Simulation summary

| Crystal | Symmetry | Method | Volume per atom [Å^3/atom] |
|---|---|---|---|
| CaIn3Sn | Cmcm, #63 | r²SCAN | 27 |